According to r2SCAN meta-GGA, Na3IrO4 (Cmmm) has a 5d-projected electron count per Ir site in the occupied bands of 6.4, an occupied Ir 5d band centre relative to the VBM of -4.00 eV, a 2p-projected electron count per O site in the occupied bands of 5.0 and an occupied O 2p band centre relative to the VBM of -3.27 eV.
At the r²SCAN+rVV10 shifted to the HSE06 gap level, RbNaSe3 (Cmc2_1) shows a n(0) of 2.32, a high-frequency dielectric constant ε∞ of 5.40, a n(589 nm) of 2.80, a long-wavelength birefringence of 0.685, a birefringence at 589 nm of 0.991 and a direct optical absorption onset E_onset at 1 μm⁻¹ of 1.88 eV.
According to r2SCAN meta-GGA, MgIn3Sn4 (P4/mmm) has a density of states at the Fermi energy of 0.44 per eV per atom.
At the r²SCAN+U level, LaCuMgFeO6 (Pc) shows a Pugh's ratio B/G of 2.31, a speed of longitudinal sound waves of 5.94 km/s, a transverse sound velocity of 3.11 km/s, a Debye velocity of 3.48 km/s, a Debye temperature θD of 465 K and a minimum lattice contribution to the thermal conductivity of 1.4 W m-1 K-1.